DFT results

r2SCAN+U predicts that MnTiGeO6 (space group P42nm, tetragonal) has a vibrational entropy (50 K) of 2.7 J/(mol K), a vibrational entropy (100 K) of 18.9 J/(mol K), a vibrational entropy (200 K) of 72.9 J/(mol K), a vibrational entropy (298 K) of 127.8 J/(mol K), a vibrational entropy (600 K) of 256.5 J/(mol K) and a vibrational entropy (1000 K) of 364.5 J/(mol K).

r2SCAN+U gives YCrTeO6 (space group P-31c, trigonal) a vibrational entropy (50 K) of 7.2 J/(mol K), a vibrational entropy (100 K) of 31.5 J/(mol K), a vibrational entropy (200 K) of 91.8 J/(mol K), a vibrational entropy (298 K) of 149.4 J/(mol K), a vibrational entropy (600 K) of 279.9 J/(mol K) and a vibrational entropy (1000 K) of 388.8 J/(mol K).

r2SCAN predicts that SrHf4(AsO4)6 (space group R-3, rhombohedral) has a vibrational entropy (50 K) of 80 J/(mol K), a vibrational entropy (100 K) of 224 J/(mol K), a vibrational entropy (200 K) of 508 J/(mol K), a vibrational entropy (298 K) of 738 J/(mol K), a vibrational entropy (600 K) of 1242 J/(mol K) and a vibrational entropy (1000 K) of 1659 J/(mol K).

r2SCAN+rVV10 predicts that WMoSe3S (space group P3m1) has a vibrational entropy (50 K) of 12.6 J/(mol K), a vibrational entropy (100 K) of 46.2 J/(mol K), a vibrational entropy (200 K) of 114.0 J/(mol K), a vibrational entropy (298 K) of 165.0 J/(mol K), a vibrational entropy (600 K) of 264.0 J/(mol K) and a vibrational entropy (1000 K) of 339.0 J/(mol K).

r2SCAN predicts that TiTa3C4 (space group Pm-3m, cubic) has a vibrational entropy (50 K) of 8.8 J/(mol K), a vibrational entropy (100 K) of 40.0 J/(mol K), a vibrational entropy (200 K) of 100.0 J/(mol K), a vibrational entropy (298 K) of 151.2 J/(mol K), a vibrational entropy (600 K) of 267.2 J/(mol K) and a vibrational entropy (1000 K) of 364.0 J/(mol K).

r2SCAN predicts that SrRh4Si3 (space group P4/mmm, tetragonal) has a vibrational entropy (50 K) of 15.2 J/(mol K), a vibrational entropy (100 K) of 61.6 J/(mol K), a vibrational entropy (200 K) of 151.2 J/(mol K), a vibrational entropy (298 K) of 219.2 J/(mol K), a vibrational entropy (600 K) of 350.4 J/(mol K) and a vibrational entropy (1000 K) of 450.4 J/(mol K).

r2SCAN+U predicts that ZnCo3F8 (space group C222) has a vibrational entropy (50 K) of 22 J/(mol K), a vibrational entropy (100 K) of 77 J/(mol K), a vibrational entropy (200 K) of 196 J/(mol K), a vibrational entropy (298 K) of 290 J/(mol K), a vibrational entropy (600 K) of 484 J/(mol K) and a vibrational entropy (1000 K) of 632 J/(mol K).

r2SCAN gives NaInS2 (space group R-3m) a vibrational entropy (50 K) of 11.2 J/(mol K), a vibrational entropy (100 K) of 40.0 J/(mol K), a vibrational entropy (200 K) of 91.6 J/(mol K), a vibrational entropy (298 K) of 127.6 J/(mol K), a vibrational entropy (600 K) of 194.8 J/(mol K) and a vibrational entropy (1000 K) of 245.2 J/(mol K).

r2SCAN predicts that Y5Ge3 (space group P63/mcm, hexagonal) has a vibrational entropy (50 K) of 32.0 J/(mol K), a vibrational entropy (100 K) of 108.8 J/(mol K), a vibrational entropy (200 K) of 224.8 J/(mol K), a vibrational entropy (298 K) of 300.0 J/(mol K), a vibrational entropy (600 K) of 436.8 J/(mol K) and a vibrational entropy (1000 K) of 537.6 J/(mol K).

r2SCAN+U gives LiMn(CO3)2 (space group P-1, triclinic) a vibrational entropy (50 K) of 5 J/(mol K), a vibrational entropy (100 K) of 28 J/(mol K), a vibrational entropy (200 K) of 88 J/(mol K), a vibrational entropy (298 K) of 142 J/(mol K), a vibrational entropy (600 K) of 268 J/(mol K) and a vibrational entropy (1000 K) of 380 J/(mol K).

r2SCAN predicts that BaCrS2 (space group P4/nmm) has a vibrational entropy (50 K) of 17.6 J/(mol K), a vibrational entropy (100 K) of 50.0 J/(mol K), a vibrational entropy (200 K) of 102.4 J/(mol K), a vibrational entropy (298 K) of 138.0 J/(mol K), a vibrational entropy (600 K) of 205.2 J/(mol K) and a vibrational entropy (1000 K) of 255.6 J/(mol K).

r2SCAN predicts that Nb3Al2C (space group P4132, cubic) has a vibrational entropy (50 K) of 4.8 J/(mol K), a vibrational entropy (100 K) of 28.2 J/(mol K), a vibrational entropy (200 K) of 85.2 J/(mol K), a vibrational entropy (298 K) of 132.0 J/(mol K), a vibrational entropy (600 K) of 226.2 J/(mol K) and a vibrational entropy (1000 K) of 300.6 J/(mol K).